DFT results

| Compound | Space group | Method | Plasma energy ħω_p [eV] | rms band velocity at the Fermi level [×10⁵ m/s] | ρ_0λ product [×10⁻¹⁶ Ω m²] | Plasma frequency along the direction where it is lowest [eV] | Maximum plasma frequency [eV] | Resistivity–mean free path product along the best axis [×10⁻¹⁶ Ω m²] |
|---|---|---|---|---|---|---|---|---|
| Y2TiIr4P3 (yttrium titanium iridium phosphide) | P-4m2, tetragonal | DFT-r2SCAN | 2.10 | 2.21 | 26.5 | 1.99 | 2.15 | 26.3 |